Simulation summary

At the r2SCAN level, In₂AuCa (Cmcm, #63) shows a S_vib(50 K) of 29.2 J/(mol K), a S_vib(100 K) of 75.2 J/(mol K), a S_vib(200 K) of 136.4 J/(mol K), a S_vib(298 K) of 174.4 J/(mol K), a S_vib(600 K) of 243.2 J/(mol K) and a S_vib(1000 K) of 294.0 J/(mol K).

According to r2SCAN+rVV10, amorphous Zr₀.₄₇Al₀.₃₁Hf₀.₁₁Y₀.₁₁O₁.₇₉ (remark: a learned potential made the glass) has a vibrational contribution to the entropy at 300 K of 2.13 k_B per atom and a zero-point vibrational energy (ZPVE) of 73.5 meV per atom.

At the PBEsol+DMFT level, PtCo₂Ti (P4/mmm, #123) shows a Sommerfeld parameter γ of 11.016 mJ/(mol K²).

At the r2SCAN level, CoYbC₂ (Amm2, #38) shows a formation energy relative to the convex hull of 0.0 meV per atom, an E_coh of 5.77 eV atom⁻¹, a D(EF) of 0.44 per eV per atom, a Sommerfeld parameter γ from the bare DOS at EF of 4.16 mJ/(mol K²), a D_calc of 9.09 g/cm3 and an energy of formation including the spin-orbit interaction of -0.295 eV atom⁻¹.